Crystal & Symmetry & Theory & Electron mass (in the ab plane) [m_e] & Electron mass (along c) [m_e] \\
\hline
CeLaSiCl2 & P3m1 & r2SCAN+rVV10 & 0.36 & 0.73 \\